Simulation summary

compound & space group & theory & remark & result \\
\hline
C12H11ClN2O8 & C2/c, no. 15 & r2SCAN+rVV10 & - & E_above_hull 428 meV per atom; cohesive energy 4.79 eV/atom; theoretical density 1.72 g/cm^3 \\
Tl3CeU2Se6 & C2/m & r2SCAN+rVV10 & - & E_above_hull 9 meV per atom; cohesive energy 4.62 eV/atom; theoretical density 7.74 g/cm^3; formation energy per atom including spin-orbit coupling -1.267 eV/atom \\
C16H17NO6 & P-1, no. 2 & r2SCAN+rVV10 & - & E_above_hull 303 meV per atom; cohesive energy 4.85 eV/atom; theoretical density 1.45 g/cm^3 \\
Fr3Rb5H8 & R-3m & r2SCAN+rVV10 & - & E_above_hull 11 meV per atom; theoretical density 3.98 g/cm^3; formation energy per atom including spin-orbit coupling -0.251 eV/atom \\
LiSeH·H2O & C2/m, no. 12 & r2SCAN+rVV10 & - & E_above_hull 0.0 meV per atom; cohesive energy 3.28 eV/atom; theoretical density 2.31 g/cm^3 \\
Ba3SrY2Sb2O12 & R3, no. 146 & r²SCAN & - & E_above_hull 9 meV per atom; cohesive energy 5.71 eV/atom; theoretical density 6.25 g/cm^3; formation energy per atom including spin-orbit coupling -2.938 eV/atom \\
C22H25NO5S & P1, no. 1 & r2SCAN+rVV10 & - & E_above_hull 178 meV per atom; cohesive energy 4.86 eV/atom; theoretical density 1.40 g/cm^3 \\
Ba2ZrTiO6 & Fm-3m, no. 225 & r²SCAN & - & E_above_hull 1 meV per atom; cohesive energy 6.65 eV/atom; theoretical density 6.16 g/cm^3 \\
1:2 ordered perovskite barium calcium tantalate & - & r²SCAN & - & E_above_hull 0.0 meV per atom; cohesive energy 6.66 eV/atom; theoretical density 7.21 g/cm^3; formation energy per atom including spin-orbit coupling -3.343 eV/atom \\
CsK2Ca2Cl7 & I4/mmm & r2SCAN+rVV10 & - & E_above_hull 34 meV per atom; cohesive energy 3.92 eV/atom; theoretical density 2.40 g/cm^3 \\
Na3Tm2BiS6 & C2/m & r²SCAN & 4f levels left out & E_above_hull 1 meV per atom; theoretical density 4.95 g/cm^3; formation energy per atom including spin-orbit coupling -1.700 eV/atom \\
HgB2F6 & C2/c, no. 15 & r2SCAN+rVV10 & - & E_above_hull 72 meV per atom; cohesive energy 4.68 eV/atom; theoretical density 3.66 g/cm^3; formation energy per atom including spin-orbit coupling -2.598 eV/atom \\